According to DFT (r2SCAN), dinickel silicide (No. 62) has a max. phonon frequency of 415 cm^-1, a phonon band centre of 241 cm^-1, a Debye temperature ΘD based on the mean phonon frequency ⟨ω⟩ of 462 K, a largest gap in the vibrational density of states (VDOS) of 62 cm^-1, a ZPE of 44.8 meV/atom and a specific heat cv at 298 K of 0.454 J g⁻¹ K⁻¹.
According to DFT (r2SCAN), discandium carbide (No. 164) has a max. phonon frequency of 586 cm^-1, a phonon band centre of 300 cm^-1, a Debye temperature ΘD based on the mean phonon frequency ⟨ω⟩ of 576 K, a largest gap in the vibrational density of states (VDOS) of 62 cm^-1, a ZPE of 55.9 meV/atom and a specific heat cv at 298 K of 0.607 J g⁻¹ K⁻¹.
According to DFT (r2SCAN), BaCa4Cu2N4 (No. 130) has a max. phonon frequency of 679 cm^-1, a highest LO phonon frequency at Γ of 679 cm^-1, a phonon band centre of 263 cm^-1, a Debye temperature ΘD based on the mean phonon frequency ⟨ω⟩ of 505 K, a largest gap in the vibrational density of states (VDOS) of 113 cm^-1 and a ZPE of 48.9 meV/atom.
At the r²SCAN+rVV10 level, C2H13B11KNO (No. 12) shows a max. phonon frequency of 3192 cm^-1, a highest LO phonon frequency at Γ of 3192 cm^-1, a phonon band centre of 1022 cm^-1, a Debye temperature ΘD based on the mean phonon frequency ⟨ω⟩ of 1961 K, a largest gap in the vibrational density of states (VDOS) of 832 cm^-1 and a ZPE of 190.1 meV/atom.